Simulation summary

AlB2-type NbB<sub>2</sub> by DFT (PBEsol) → c<sub>44</sub> 240.5 GPa, highest Γ-point phonon frequency of the simulation cell 810.9 cm-1, ν (Hill average) 0.202, aggregate compressional wave velocity V<sub>P</sub> 9.294 km/s, transverse elastic wave velocity in the polycrystal 5.681 km/s, elastic-constant Debye temperature T<sub>D</sub> 894.6 K [observed: Debye temperature = 617 K (calorimetric, low temperature, acoustic modes only convention, low-temperature heat capacity)]